We ran GGA-PBEsol on NbV2Mo intermetallic [No. 5] and found that its volume of the unit cell (Z = 2) is 117.4 Å³.
When the strontium cadmium oxide SrCd2O3 [No. 164] is calculated with MACE-MPA-0 (machine-learned potential), the volume of the unit cell (6 atoms) is 88.70 Å³.